With r2SCAN+U, we obtain for trilayer nickelate La4Ni3O8 (300 K) a median free path (heat carriers) of 12 nm, a median speed (heat carriers) of 2.7 km/s and a median lifetime (heat carriers) of 6.1 ps. Calculations on tetragonal HfIr4Sn6 (I-42m, #121) with r²SCAN yield a mean Bader charge (Hf) of 1.66 e, a mean Bader charge (Ir) of -1.29 e and a mean Bader charge (Sn) of 0.58 e. Calculations on chalcopyrite ZnSiAs2 (at 3 GPa) with HSE yield a volume of 21 Å³ per atom. With LDA+U, we obtain for cubic CsKUBr6 (F-43m, #216) (remark: doubtful) a density of states within about 0.2 eV of the Fermi level of 0.909 states/eV per atom and a spin polarisation near the Fermi level of 100 %. With r2SCAN+U, we obtain for orthorhombic Cu3ScO6 (Cmmm, #65) a volume of 10 Å³ per atom. Calculations on triclinic C7H4Ag2O6S (P-1, #2) with r2SCAN+rVV10 yield an electron density of states mass of 2.9 m_e, an effective density of conduction states at 300 K of 1.2e+20 per cm³, a distance to the next conduction band of 0.02 eV, a hole mass of 4.6 m_e, a hole density of states mass of 4.9 m_e and an effective density of valence states at 300 K of 2.7e+20 per cm³. With r²SCAN, we obtain for CaZrP2 (I41/amd) a volume of 21 Å³ per atom. With r²SCAN, we obtain for orthorhombic TiRh6In5 (Cmmm, #65) (remark: metallic, and in good metals electrons carry most of the heat) a bulk over shear modulus of 2.66, a longitudinal sound speed of 5.00 km/s, a transverse sound speed of 2.50 km/s, a mean sound speed of 2.81 km/s, a Debye temperature of 331 K and a minimum lattice thermal conductivity of 0.87 W/(m K). With r²SCAN, we obtain for a neutral Pd vacancy in La7Pd3 (P63mc) (Pd-rich) a unrelaxed formation energy of 2.26 eV. With PBEsol+DMFT, we obtain for tetragonal VIr (I41/amd, #141) (in the unit cell of TaIr) a largest lasting moment of a d shell in the paramagnet of 0.488 μB, a largest instantaneous moment of a d shell of 1.956 μB and a mass enhancement of the quasiparticles of 1.430. Calculations on orthorhombic Sr6Br7Cl5 (Amm2, #38) with r2SCAN+rVV10 shifted to the HSE06 gap yield a refractive index at long wavelengths of 1.66, an electronic permittivity of 2.76, a refractive index at 589 nm of 1.69, a birefringence at long wavelengths of 0.038, a birefringence at 589 nm of 0.041 and a Abbe number of 40. With r2SCAN with HSE06 band edges, we obtain for a vacant O site in monoclinic SrHg2O2Cl2 (P21/c, #14) (4e (0.15, 0.68, 0.73), μ_i from equilibrium with the host's decomposition phases) (remark: further charges may be stable) a formation energy with Fermi level in mid gap of 0.70 eV. With r2SCAN + SOC, we obtain for electrons in HfSe3 (P21/m) (remark: The undoped crystal's own electrons and holes change the coefficient by 10 μV/K or more up to 10¹⁹ per cm³ at 600 K and up to 10²⁰ at 900 K, and the second set's often at heavier doping and lower temperature too. Those values hang on the gap, and on giving electrons and holes the same relaxation time. r2SCAN usually makes a gap too narrow. HSE06 gives these bands a gap of 0.79 eV) a highest power factor over relaxation time (300 K) of 29 ×10¹⁰ W/(m K² s), a highest power factor over relaxation time (600 K) of 69 ×10¹⁰ W/(m K² s) and a highest power factor over relaxation time (900 K) of 120 ×10¹⁰ W/(m K² s). Calculations on Mg2CdZnSe4 (I-42m) with r2SCAN+rVV10 shifted to the HSE06 gap yield a calculated onset above band gap of 0.03 eV, an onset of direct absorption at 10 per μm of 3.88 eV, a direct absorption at 589 nm of 0.00 per μm and an efficiency of an ideal solar cell 0.5 μm thick by direct absorption of 7.9 %. With r2SCAN + SOC, we obtain for holes in orthorhombic Sr2CaP4 (Fdd2, #43) (remark: The undoped crystal's own electrons and holes change the coefficient by 10 μV/K or more up to 10¹⁸ per cm³ at 900 K, and the second set's often at heavier doping and lower temperature too. Those values hang on the gap, and on giving electrons and holes the same relaxation time. r2SCAN usually makes a gap too narrow. HSE06 gives these bands a gap of 1.50 eV) a Seebeck coefficient at 600 K (doping 1e+18 per cm³) of 735 μV/K, a Seebeck coefficient at 600 K (doping 1e+19 per cm³) of 536 μV/K, a Seebeck coefficient at 600 K (doping 1e+20 per cm³) of 338 μV/K and a Seebeck coefficient at 600 K (doping 1e+21 per cm³) of 144 μV/K. Calculations on triclinic Ti2V2O7 (P1, #1) with r2SCAN+U shifted to the HSE06 gap yield a refractive index at 589 nm (at 47° from b) of 2.19, a refractive index at 589 nm (at 44° from a) of 2.45 and a refractive index at 589 nm (at 31° from c) of 4.34. With r²SCAN, we obtain for MnThSe3 (Cmcm) an elastic constant (C44) of 33.2 GPa, an elastic constant (C55) of 38.3 GPa and an elastic constant (C66) of 29.7 GPa. Calculations on SrHfO3(001) contacted by TmIn3(110) with r2SCAN+rVV10 with HSE06 band edges (remark: this method failed a lab check: a barrier's change between two metals on one substrate; 4f levels left out) yield an electron barrier of 1.19 eV and a hole barrier of 4.56 eV. With r2SCAN + SOC, we obtain for conduction-band electrons in triclinic NaZn2(HPO4)(PO4) (P-1, #2) a highest power factor over relaxation time (300 K) of 3.0 ×10¹⁰ W/(m K² s), a highest power factor over relaxation time (600 K) of 8.3 ×10¹⁰ W/(m K² s) and a highest power factor over relaxation time (900 K) of 15 ×10¹⁰ W/(m K² s). With r2SCAN+U+rVV10, we obtain for trigonal Rb3HgMn2Br9 (P-3m1, #164) a distance to the next valence band of its spin of 0.00 eV. With r²SCAN, we obtain for triclinic Rb2FeAl3 (P-1, #2) a density of 2.16 g/cm³, an energy above competing phases of 84 meV/atom, a cohesive energy of 2.89 eV/atom and a states at Fermi level of 0.46 per eV per atom. Calculations on trigonal InSiAsO6 (P312, #149) (temperature: 300) with HSE yield a lattice thermal conductivity in its best direction at 300 K by the Boltzmann equation in HSE06 of 22.17 W/(m K), a mean lattice thermal conductivity with one isotope of each element at 300 K by the Boltzmann equation in HSE06 of 20.23 W/(m K), a share of the heat-carrying phonons' scattering that is by four-phonon collisions at 300 K by the Boltzmann equation in HSE06 of 3.2 %, a free path beyond which half of the heat is carried at 300 K by the Boltzmann equation in HSE06 of 67.5 nm, a lattice thermal conductivity along a at 300 K by the Boltzmann equation in HSE06 of 22.17 W/(m K) and a lattice thermal conductivity along b at 300 K by the Boltzmann equation in HSE06 of 22.17 W/(m K). Calculations on orthorhombic HfRhPtAu (Pmmm, #47) with WC+SOC yield a density of states within about 0.2 eV of the Fermi level of 0.094 states/eV per atom. With r2SCAN with HSE06 band edges, we obtain for Al incorporated on the Zr sublattice in rhombohedral Sr6CaZr(BO3)6 (R-3, #148) (remark: further charges may be stable) a unpaired electrons (charge 0) of 1 and a unpaired electrons (charge -1) of 0.00.